## tetragonal SnHgCu2Te4 [I-42m]
hybrid DFT (HSE06) results
calculated band gap: 0.37 eV

## rhombohedral GaAuSrBa [R3m]
DFT (PBEsol) results
lowest optical phonon at the zone centre (negative if imaginary): 64.31 cm⁻¹
resistivity from phonons at 300 K (in the basal plane): 56.65 μΩ cm
resistivity from phonons at 300 K (along c): 70.06 μΩ cm
electron-phonon coupling constant λ: 0.281
electrons' mean free path at 300 K: 7.314 nm

## CsAuO [Cmcm]
HSE06+BSE results
binding energy of the lowest direct exciton: 0.988 eV

## benitoite-type CdKP3O9
hybrid DFT (HSE06) results
calculated least direct gap: 6.37 eV
calculated band gap with spin-orbit coupling: 6.27 eV